DFT results

* PbGeO3–LaAlxLu1−xO3 (x = 0.75) heterointerface, pseudomorphic on PbGeO3(001): a dielectric-dependent hybrid + spin-orbit coupling calculated energy gap of PbGeO3 0.824 eV, calculated energy gap of LaAl0.75Lu0.25O3 5.604 eV
* LaxY1−xLuO3 (x = 0.5)–YLuO3 heterointerface, pseudomorphic on LaInO3(001): a dielectric-dependent hybrid + spin-orbit coupling calculated energy gap of La0.5Y0.5LuO3 6.419 eV, calculated energy gap of YLuO3 6.228 eV